With r²SCAN+U, we obtain for Mo2NiBaO8 (#148) (at 600 K) a median MFP of heat-carrying phonons of 3.4 nm, a median group velocity of heat-carrying phonons of 2.1 km/s and a median τ of heat-carrying phonons of 1.5 ps.